Compound, Space group, Case, Method, Remark, Result
"glassy silicon-nitrogen-oxygen (36.4 at.% Si, 18.2 at.% N and 45.5 at.% O)", -, Pt dopant on a Si site, HSE06 hybrid DFT, this method missed its lab check in oxides; a learned potential made the glass; HSE06 spreads holes too much in silica, standard deviation over sites of the vertical level above valence band (charge 0 to -1) 0.46 eV; standard deviation over sites of the vertical level above valence band (charge -1 to -2) 0.76 eV; standard deviation over sites of the vertical level above valence band (charge -2 to -1) 0.51 eV
Al2Ge2O7, "P21/c, #14", "(100) facet, O termination above Al, from the bulk band edges", r2SCAN meta-GGA, -, surface ionization energy 9.0 eV